Computed values

According to DFT (r2SCAN), CaGeF6 [P312] has a quadrupole coupling size (Ge) of 3.23 MHz, a highest NQR line (Ge) of 0.538 MHz, a field gradient Vzz (F) of 14.0 ×10²¹ V/m² and a field gradient's asymmetry (F) of 0.10.
At the DFT (r2SCAN) level, tetragonal La₂PtGe₂ [I4₁md] (without spin polarization) shows a density of 8.30 g/cm³, a cohesive energy of 5.32 eV/atom and a states at Fermi level of 0.636 per eV per atom.
At the r2SCAN+rVV10 level, KScP2S6 [Fdd2] shows a mean electron effective mass of 5.80 electron masses.
According to DFT (r2SCAN), orthorhombic K₂SO₄ (remark: the highest of several in any direction) has a LO phonon at Γ of 1175 cm⁻¹.
According to r2SCAN+rVV10 shifted to the HSE06 gap, monoclinic Ba₃Ge₂As₄ [C2/c] has a refractive index at long wavelengths of 3.12, an electronic permittivity of 9.75, a refractive index at 589 nm of 3.85, a birefringence at long wavelengths of 0.173, a birefringence at 589 nm of 0.584 and an onset of direct absorption at 1 per μm of 1.47 eV.
At the evGW0@r2SCAN level, rhombohedral Sn₂SBr₂ [R3̄m] shows a calculated smallest direct gap of 1.421 eV.
According to DFT (r2SCAN), Pd6SiSb2 [P-62m] has a states at the Fermi level of 0.44 per eV per atom.
According to GAM, rhombohedral MgCd₂ZnTe₄ [R3m] has a mean electron effective mass of 0.08 electron masses.
According to hybrid DFT (HSE06), monoclinic RbAgScCl₅ [C2/c] has a calculated band gap of 4.13 eV.
At the DFT (r2SCAN) level, orthorhombic Zr₃AgC [Cmcm] shows a permittivity at 633 nm (ε1) of -3.5 and a permittivity at 633 nm (ε2) of 17.
According to DFT (r2SCAN), orthorhombic HfTaW [Imma] has a formation energy of -0.07 eV per atom.
According to r2SCAN with HSE06 band edges, Ga vacancy in Zr2Pt2GaBi [I-42d] (remark: further charges may be stable) has a zero phonon line (hole capture at charge -1) of 0.72 eV, a relaxation energy (hole capture at charge -1) of 0.06 eV, an emission peak if radiative (hole capture at charge -1) of 0.65 eV and an emission width at 300 K (hole capture at charge -1) of 0.13 eV.
At the r2SCAN with HSE06 band edges level, Sc₃Mo deposited on Al₂O₃ (remark: a learned potential made the glass; doubtful) shows a hole barrier of 4.925 eV.
At the DFT (r2SCAN) level, monoclinic Mg₃Ir₂H₁₂ [Cm] shows an energy above hull of 0.0 meV/atom, a cohesive energy of 3.19 eV/atom, a density of 5.35 g/cm³ and a formation energy with spin-orbit coupling of -0.401 eV/atom.
According to r2SCAN+rVV10, a tetragonal ThPd₅Ag₂(116) slab [I4/mmm] has a surface energy of 1.67 J/m².
According to r2SCAN + spin-orbit coupling, monoclinic Ba₄RhNBr₂ [P2/m] has a valence spin splitting of 0.00 meV, a valence spin splitting coefficient α of 0.00 eV Å, a conduction spin splitting of 0.00 meV and a conduction spin splitting coefficient α of 0.00 eV Å.
At the DFT (r2SCAN) level, alpha-PdSn₂ shows an electrons per atom (filled shells, Pd 4d) of 9.3, a band centre from the Fermi level (filled shells, Pd 4d) of -3.76 eV, an electrons per atom (filled shells, Sn 5s) of 1.5, a band centre from the Fermi level (filled shells, Sn 5s) of -7.32 eV, an electrons per atom (filled shells, Sn 5p) of 2.5 and a band centre from the Fermi level (filled shells, Sn 5p) of -3.68 eV.
At the DFT (r2SCAN) level, Ge₀.₄Te₀.₃₂Se₀.₂₈ glass (remark: a learned potential made the glass) shows a static dielectric constant of 21.210.
At the HLE17 level, monoclinic Ca₂CdBr₆ [C2/m] shows a hole mass (harmonic mean over directions) of 1.279 m_e.
According to PBEsol+DMFT at 600 K with a fixed double counting, paramagnetic, HfTi2N2 [R-3m] has a paramagnet's gap by DMFT of 0.0 eV, a mass enhancement by DMFT of 1.20, an electronic heat capacity coefficient γ by DMFT, per formula unit of 5.3 mJ/(mol K²), an instantaneous local moment by DMFT of 1.546 μB and a lasting local moment by DMFT of 0.10 μB.
At the hybrid DFT (HSE06) level, a tetragonal RuIn₃(100) slab [P4₂/mnm] (terminated by RuIn₂ over RuIn₂, from the bulk band edges) shows a surface ionization energy of 4.27 eV.
According to HSE06 + spin-orbit coupling, electrons in Cs2AgSbCl6 double perovskite [Fm-3m] has a Seebeck coefficient at 300 K (doping 1e+18 per cm³) of -487 μV/K, a Seebeck coefficient at 300 K (doping 1e+19 per cm³) of -291 μV/K, a Seebeck coefficient at 300 K (doping 1e+20 per cm³) of -118 μV/K and a Seebeck coefficient at 300 K (doping 1e+21 per cm³) of -29 μV/K.
At the DFT (PBEsol) level, tetragonal SrMo₂Si₂C [P4/mmm] shows a resistivity times mean free path, ρλ (in the basal plane) of 12.80 10⁻¹⁶ Ω m², a resistivity times mean free path, ρλ (along c) of 37.61 10⁻¹⁶ Ω m², a Poisson's ratio (Hill average) of 0.228, a longitudinal speed of sound in a polycrystal of 7.020 km/s, a transverse speed of sound in a polycrystal of 4.165 km/s and an elastic Debye temperature of 543.1 K.
At the r2SCAN with HSE06 band edges level, Ge vacancy in BaCu2GeS4 [P3121] (in the growth that favours it most) shows a formation energy with Fermi level at valence band top (charge 0) of 2.43 eV, a formation energy with Fermi level at valence band top (charge -1) of 3.85 eV and a formation energy with Fermi level at valence band top (charge -2) of 5.23 eV.